Computed values

## MgHg3Te4 [P-43m]
r2SCAN+rVV10 results
closest Mg–Te contact distance: 2.79 Å
closest Hg–Te contact distance: 2.83 Å

## Co4ZnGa5 [P4/mmm]
r²SCAN results
closest Co–Ga contact distance: 2.44 Å
closest Zn–Ga contact distance: 2.68 Å